Computed values

Compound, Space group, Case, Functional, Remark, Result, lab value
W2TiSe4Te2, #156, -, PBEsol+SOC, -, calculated band gap 0.00 eV, -
C9H6CoN8O2, #5, -, r2SCAN+rVV10, -, gap slope with pressure -53.1 meV/GPa; calculated gap slope with log volume 1.20 eV; calculated least direct gap slope with log volume 1.17 eV; log moment slope with log volume -0.01; hydrostatic bulk modulus 22.6 GPa, -
SnS2, R-3m, -, optB86b-vdW, -, calculated widest gap near the Fermi level 1.345 eV; calculated gap between filled and empty levels 1.345 eV, "SnS2 (P-3m1): band gap 2.2 eV (298 K, direct)"
K4V(CN)6, #14, -, r²SCAN, -, nearest neighbours (C–N) 1.17 Å; nearest neighbours (V–C) 2.12 Å; nearest neighbours (K–N) 2.77 Å, -
palmierite-type Sr3V2O8, -, "+3% biaxial strain in the (0001) plane, other dimensions held", r2SCAN-L, -, electron effective mass 2.21 electron masses, -
Ti5CN4, #166, "V(C)^0, C-rich", r²SCAN, -, unrelaxed formation energy 1.83 eV; change of net moment 0.0 μB, -
Ba3Pd3Sn, #63, -, r²SCAN, -, mean Bader basin volume (Ba) 29.0 Å³; mean Bader basin volume (Pd) 28.2 Å³; mean Bader basin volume (Sn) 32.2 Å³, -
ordered Zr0.25Ti0.75O2, #15, -, r²SCAN, -, shear modulus 52 GPa; Young's modulus 143 GPa, -
CsRb5ZnFeO5, #8, -, r2SCAN+U, -, electron effective mass 0.47 electron masses, -
CsLuW2O8, #164, -, DD-r2SCANH with spin-orbit coupling, -, excess of the least direct gap over the band gap by DD-r2SCANH 0.11 eV, -
Sc2MoO6, P321, -, r2SCANh, without LO-TO splitting, highest zone-center phonon 836 cm⁻¹, -
MgSnTeO6, #163, at 300 K, r²SCAN, -, lattice thermal conductivity (a) 20 W/(m K); lattice thermal conductivity (b) 20 W/(m K); lattice thermal conductivity (c) 25 W/(m K), -
Yb2Ni3B6, #65, -, r²SCAN, -, calculated band gap 0.00 eV, -
Bi2TeSeBr2, P3m1, -, r2SCAN+rVV10 shifted to the HSE06 gap, -, refractive index at long wavelengths 3.02; electronic permittivity 9.12; refractive index at 589 nm 3.52; birefringence at long wavelengths 0.237; birefringence at 589 nm 0.423; onset of direct absorption at 1 per μm 1.64 eV, -
Ca2InSbAs, P21/m, -, r2SCAN+rVV10, -, states at Fermi level with spin-orbit coupling 0.16 per eV per atom, -
TiRu2Te, #225, -, r²SCAN, -, bulk modulus 189 GPa, -
SrWN3, #12, at 600 K, r²SCAN, -, lattice thermal conductivity 3.9 W/(m K); isotopically pure lattice thermal conductivity 4.0 W/(m K); lattice thermal conductivity in 100 nm grains 3.1 W/(m K); lattice thermal diffusivity 1.6 mm²/s; isochoric heat capacity 2.48 MJ/(m³ K); heat capacity weighted anharmonic linewidth percent of frequency 4.0, -
HfZrPd2, Pmmm, -, HSE06, without LO-TO splitting, highest zone-center phonon 166 cm⁻¹, -
RbPuH2Br8, P-1, -, r2SCAN+rVV10, -, mean Bader charge (Rb) 0.88 e; mean Bader charge (Pu) 2.04 e; mean Bader charge (H) 0.21 e; mean Bader charge (Br) -0.42 e, -
"non-crystalline Al–N–O (42.9 at.% Al, 14.3 at.% N and 42.9 at.% O)", -, "O(N), mean over sites", HSE06, this method missed its lab check in oxides; a learned potential made the glass; only 1 of 6 sites gave a value, vertical level above valence band (charge -1 to 0) 2.29 eV; vertical level below conduction band (charge -1 to 0) 2.48 eV, -
ordered Sr0.5Ca0.5S, #166, valence-band holes, r2SCAN + SOC, -, Seebeck coefficient at 900 K (doping 1e+18 per cm³) 721 μV/K; Seebeck coefficient at 900 K (doping 1e+19 per cm³) 523 μV/K; Seebeck coefficient at 900 K (doping 1e+20 per cm³) 329 μV/K; Seebeck coefficient at 900 K (doping 1e+21 per cm³) 157 μV/K, -
R-3m AgScO2(01-12) on F-43m CdTe(100), -, -, r2SCAN+rVV10 with HSE06 band edges, -, valence offset (film less substrate) -1.29 eV; conduction offset (film less substrate) 0.943 eV, -
Hf2CS, R3m, -, r²SCAN, -, field gradient Vzz (C) 0.22 ×10²¹ V/m²; field gradient's asymmetry (C) 0.00; field gradient Vzz (S) 2.61 ×10²¹ V/m²; field gradient's asymmetry (S) 0.00; quadrupole coupling size (S) 4.38 MHz; highest NQR line (S) 2.19 MHz, -
Ba2Si3O8, P21/c, -, r²SCAN, -, energy above hull 0.0 meV/atom; cohesive energy 6.34 eV/atom; density 3.95 g/cm³, density 3.93 g/cm³
BaSrHgPb, F-43m, -, GGA-PBEsol, -, formation energy -0.63 eV per atom, -
SmBi2O4I, #123, at 300 K, r²SCAN, -, cubic forces at classical thermal displacements percent of harmonic 16; four phonon percent of heat carrying phonons scattering 15; tunnelling percent of conductivity 3, -
C10H14INO3, #2, -, r2SCAN+rVV10, -, formation energy -0.29 eV per atom, -
"SiC(111)B [F-43m] covered by cubic BP(111)A, fit 3", -, -, r2SCAN+rVV10 with dielectric-dependent hybrid r2SCAN band edges, not checked against measurements, valence offset (film less substrate) 1.71 eV; conduction offset (film less substrate) 1.11 eV, -
ScIn(BO3)2, #148, Mg(Sc), r2SCAN with HSE06 band edges, further charges may be stable, unpaired electrons (charge 0) 1; unpaired electrons (charge -1) 0.00, -
FeNiSe4, #12, -, r2SCAN+rVV10, -, density of states within about 0.4 eV of the Fermi level 0.528 states/eV per atom; spin polarisation near the Fermi level -38.66 %; largest spin moment on one atom 1.907 μB, -
Hg3O(AsO4), #14, -, r²SCAN, -, electron density of states mass 1.4 m_e; effective density of conduction states at 300 K 4.2e+19 per cm³; distance to the next conduction band 0.00 eV; hole mass 5.5 m_e; hole density of states mass 10 m_e; effective density of valence states at 300 K 8e+20 per cm³, -
La6SnAs2Te3, C2/m, -, r2SCAN+rVV10, -, shear modulus 34.2 GPa; Young's modulus 86.4 GPa; Poisson ratio 0.26; density 6.29 g/cm³; hydrostatic bulk modulus 61.1 GPa; universal anisotropy index 1.7, -